First-principles data

| compound | space group | case | method | remark | net magnetic moment μ [Bohr magnetons per atom] |
|---|---|---|---|---|---|
| In2O2F | Ibca | - | r2SCAN+rVV10 | - | 0.00 |
| Sc8Zn | I4/mmm | - | DFT-r2SCAN | - | 0.32 |
| Ba2CeUSe6 | P2_1/c | - | r2SCAN+rVV10 | - | 0.01 |
| RbCdBr3 | Pnma | - | r2SCAN+rVV10 | - | 0.00 |
| NbIrTiAl | F-43m | - | DFT-PBEsol | not the ground state | 0.52 |
| PdSn3O8 | R-3m | - | r2SCAN+U+rVV10 | - | 0.00 |
| aubertite (CuAl(SO4)2Cl·14H2O) | - | - | r2SCAN+U+rVV10 | - | 0.02 |
| Ba3NiIr2O9 | P6_3/mmc | - | DFT-r2SCAN | - | 0.40 |
| VSn2PtSe8 | P3m1 | -0.8% strain applied along the [0001] axis | rVV10 | - | 0.11 |
| Ba2LaZn | P4mm | - | DFT-r2SCAN | - | 0.00 |
| Sc5Cr | Cmmm | - | DFT-HSE06 | not the ground state | 0.14 |
| (CH7N4)(C3H2O5N5) | P-1 | - | r2SCAN+rVV10 | - | 0.00 |
| Sr2CdRhO6 | P2_1/c | - | DFT-r2SCAN | - | 0.00 |
| TiAu2 | I4/mmm | - | r2SCAN+D3 | in its own antiferromagnetic order | 0.00 |
| ZrTi2SnC | P4/mmm | - | DFT-r2SCAN | - | 0.00 |
| Cu4O(PO4)2 | Pnma | - | r2SCAN+U | the magnetic order is undecided | 0.07 |